Simulation summary

Task: estimate the r²SCAN+SOC result for TiMnGe [P-62m].
Answer: spin magnetisation 0.65 T

Q: What does r2SCAN give for Ni2AuCu3 [P4/mmm]?
A: The lowest optical phonon at the zone centre (negative if imaginary) is 95.19 cm⁻¹.

Task: estimate the HSE06 result for niobium(IV) oxide [P21/c].
Answer: calculated band gap 1.01 eV
In the lab, NbO2 (I41/a) shows a band gap of 0.88 eV.

Task: estimate the GAM result for BiCuO2 [R-3m] (remark: without LO-TO splitting).
Answer: top optical phonon 561 cm-1

Q: What does HSE06 give for NbRu2RhAl2(110) [P4mm] (film 6.5 angstroms in thickness)?
A: The work function is 4.67 eV.

Task: estimate the r2SCAN result for Ti4IrPd3 [P4/mmm].
Answer: log moment slope with log volume 0.96 and hydrostatic bulk modulus 179 GPa

Q: What does r2SCAN give for TaRhSn [F-43m] (at 300 K)?
A: The lattice thermal conductivity is 19 W/(m K), the isotopically pure lattice thermal conductivity is 20 W/(m K), the lattice thermal conductivity in 100 nm grains is 10 W/(m K), the lattice thermal diffusivity is 9.5 mm²/s, the isochoric heat capacity is 2.02 MJ/(m³ K) and the heat capacity weighted anharmonic linewidth percent of frequency is 0.56.

Task: estimate the r²SCAN shifted to the HSE06 gap result for Na3HoTm2S6 [C2/m] (remark: 4f levels left out).
Answer: onset of direct absorption at 1 per μm 4.15 eV, calculated onset above band gap 0.89 eV, onset of direct absorption at 10 per μm 4.21 eV, direct absorption at 589 nm 0.00 per μm and efficiency of an ideal solar cell 0.5 μm thick by direct absorption 0.0 %

Task: estimate the r2SCAN result for Ce6TiSi2S14 [P3].
Answer: electron mass (in the ab plane) 4.1 m_e and electron mass (along c) 2.7 m_e

Q: What does r2SCAN give for Sr3LaCu2O8 [Amm2]?
A: The absorption of a small sphere in water (400 to 700 nm) is 32 μm²/μm³ and the absorption of a small sphere in water (700 to 1350 nm) is 21 μm²/μm³.

Q: What does r2SCAN give for Sr3ZnON2 [P4/mmm] (T = 600 K)?
A: The lattice thermal conductivity is 2.7 W/(m K), the isotopically pure lattice thermal conductivity is 2.7 W/(m K), the lattice thermal conductivity in 100 nm grains is 2.2 W/(m K), the lattice thermal diffusivity is 1.2 mm²/s, the isochoric heat capacity is 2.17 MJ/(m³ K) and the heat capacity weighted anharmonic linewidth percent of frequency is 7.1.

Q: What does PET-OMAD-S (machine-learned potential) give for BaAu2SnSb [I-4m2]?
A: The lowest optical phonon at the zone centre (negative if imaginary) is 44.81 cm⁻¹.

Q: What does PET-OMat-S (machine-learned potential) give for TaNb2Mo5 [I4/mmm] ((001)-plane biaxial strain: -1%)?
A: The lowest optical phonon at the zone centre (negative if imaginary) is 125.6 cm⁻¹.

Q: What does PBEsol+DMFT give for Zn2SbV3O8 [R-3m] (remark: not the ground state)?
A: The largest lasting moment of a d shell in the paramagnet is 2.176 μB and the largest instantaneous moment of a d shell is 2.445 μB.

Task: estimate the Boltzmann equation in r²SCAN+rVV10 result for Ba2AsI [R-3m].
Answer: share of the lattice thermal conductivity that is tunnelling between modes at 300 K by the Boltzmann equation in r2SCAN 3.00 %, ratio of the best direction's lattice thermal conductivity to the worst's at 300 K by the Boltzmann equation in r2SCAN 1.49, lattice thermal conductivity in its worst direction at 300 K by the Boltzmann equation in r2SCAN 1.55 W/(m K), mean width of the phonons, as a share of their frequency, at 300 K by the Boltzmann equation in r2SCAN 1.50 % and mean lattice thermal conductivity in r2SCAN with dispersion forces at 300 K 2.1 W/(m K)

Q: What does r2SCAN give for BaLa3GeN2(130) [Cmcm]?
A: The work function is 2.57 eV.